Calculated properties

We ran DFT-PBE on LiBF4 in #152 and found that its unit cell volume is 248.6 Å³ and its number of formula units Z is 3.
When Fr2AsOCl4F in #107 is calculated with HSEsol, the unit cell volume (18 atoms) is 505.7 Å³.
We ran DFT-PBEsol on Rh2BaGe2 in #139 and found that its unit cell volume is 204.2 Å³ and its number of atoms in the cell is 10.
We ran DFT-r2SCAN on AlW in #129 and found that its unit cell volume is 61.36 Å³, its number of formula units Z is 2 and its volume per atom is 15.34 Å³.
We ran DFT-PBE on NaCl and found that its unit cell volume is 185.9 Å³ and its number of formula units Z is 4.
When BaO in #129 is calculated with DFT (LDA), the unit cell volume is 75.66 Å³, the number of formula units Z is 2 and the volume per atom is 18.92 Å³.
We ran PET-OMat-S (machine-learned potential) on NiZn2Li3Na3O6 in #157 and found that its unit cell volume is 167.9 Å³ and its number of formula units Z is 1.
When ZnMgGeSiP4 in #82 is calculated with SevenNet-l3i5 (machine-learned potential), the unit cell volume is 335.7 Å³ and the number of formula units Z is 2.
We ran optB88-vdW on Pb3S2Se in #71 and found that its unit cell volume (Z = 2) is 341.8 Å³.
We ran DFT-HSE06 on MoC in Cmcm and found that its unit cell volume (Z = 4) is 87.64 Å³.
When NiCoFeMn in #25 is calculated with MACE-MPA-0 (machine-learned potential) (remark: not the ground state), the unit cell volume is 45.88 Å³, the number of atoms in the cell is 4 and the volume per atom is 11.47 Å³.
We ran DFT-r2SCAN on Pb3Tl3Y2 in #47 and found that its unit cell volume is 221.2 Å³ and its number of formula units Z is 1.